DFT results

1. yttrium indium iodide YInI6 [C2]: r²SCAN + spin-orbit coupling valence-band spin splitting 0.00 meV, linear spin-splitting coefficient for holes 0.14 eV Å, spin-orbit-induced spin splitting in the conduction band 58 meV
2. palladium gold fluoride PdAu2F6 [P-1]: r²SCAN + spin-orbit coupling valence-band spin splitting 0.00 meV, linear spin-splitting coefficient for holes 0.00 eV Å, spin-orbit-induced spin splitting in the conduction band 0.00 meV, spin-splitting strength α in the conduction band 0.00 eV Å
3. barium iridium tantalum oxide Ba2IrTaO6 [Fm-3m]: r²SCAN + spin-orbit coupling valence-band spin splitting 0.00 meV, linear spin-splitting coefficient for holes 0.00 eV Å, spin-orbit-induced spin splitting in the conduction band 0.00 meV, spin-splitting strength α in the conduction band 0.00 eV Å
4. RbMgAlS3 [Cmcm]: r²SCAN + spin-orbit coupling valence-band spin splitting 0.00 meV, linear spin-splitting coefficient for holes 0.00 eV Å, spin-orbit-induced spin splitting in the conduction band 0.00 meV, spin-splitting strength α in the conduction band 0.00 eV Å
5. potassium magnesium oxide K2Mg2O3 [P2_1/c]: r²SCAN + spin-orbit coupling valence-band spin splitting 0.00 meV, linear spin-splitting coefficient for holes 0.00 eV Å, spin-orbit-induced spin splitting in the conduction band 0.00 meV, spin-splitting strength α in the conduction band 0.00 eV Å
6. C10H14Cl2N2O2Pd [P-1]: r²SCAN + spin-orbit coupling valence-band spin splitting 0.00 meV, linear spin-splitting coefficient for holes 0.00 eV Å, spin-orbit-induced spin splitting in the conduction band 0.00 meV, spin-splitting strength α in the conduction band 0.00 eV Å
7. CaCl2-type CaBr2: r²SCAN + spin-orbit coupling valence-band spin splitting 0.00 meV, linear spin-splitting coefficient for holes 0.00 eV Å, spin-orbit-induced spin splitting in the conduction band 0.00 meV, spin-splitting strength α in the conduction band 0.00 eV Å
8. K2RbCsOBr2 [I4mm]: r²SCAN + spin-orbit coupling valence-band spin splitting 0.00 meV, spin-orbit-induced spin splitting in the conduction band 0.00 meV
9. C10H10ClNO [P2_1]: r²SCAN + spin-orbit coupling valence-band spin splitting 0.00 meV, spin-orbit-induced spin splitting in the conduction band 0.00 meV
10. cesium indium bromide Cs3In2Br9 [P6_3/mmc]: r²SCAN + spin-orbit coupling valence-band spin splitting 0.00 meV, linear spin-splitting coefficient for holes 0.00 eV Å, spin-orbit-induced spin splitting in the conduction band 0.00 meV, spin-splitting strength α in the conduction band 0.00 eV Å
11. potassium lithium platinum chloride KLiPtCl6 [P312]: r²SCAN + spin-orbit coupling valence-band spin splitting 170 meV, spin-orbit-induced spin splitting in the conduction band 26 meV
12. CaFe2O4-type Ga2CaO4: r²SCAN + spin-orbit coupling valence-band spin splitting 0.00 meV, linear spin-splitting coefficient for holes 0.00 eV Å, spin-orbit-induced spin splitting in the conduction band 0.00 meV, spin-splitting strength α in the conduction band 0.00 eV Å
13. strontium iridium niobium oxide Sr2IrNbO6 [P2_1/m]: r²SCAN + spin-orbit coupling valence-band spin splitting 0.00 meV, linear spin-splitting coefficient for holes 0.00 eV Å, spin-orbit-induced spin splitting in the conduction band 0.00 meV, spin-splitting strength α in the conduction band 0.00 eV Å
14. CsRb2AgS2 [Pnnm]: r²SCAN + spin-orbit coupling valence-band spin splitting 0.00 meV, linear spin-splitting coefficient for holes 0.00 eV Å, spin-orbit-induced spin splitting in the conduction band 0.00 meV, spin-splitting strength α in the conduction band 0.00 eV Å
15. orthorhombic Ga2Se3 [Imm2]: r²SCAN + spin-orbit coupling valence-band spin splitting 0.00 meV, spin-orbit-induced spin splitting in the conduction band 0.00 meV, spin-splitting strength α in the conduction band 0.06 eV Å
16. Th2N3H [P3m1]: r²SCAN + spin-orbit coupling valence-band spin splitting 120 meV, spin-orbit-induced spin splitting in the conduction band 0.00 meV, spin-splitting strength α in the conduction band 0.07 eV Å